Computed values

crystal  theory  unit cell volume [Å³]  number of formula units Z
tetragonal potassium niobate  r²SCAN  64.88  1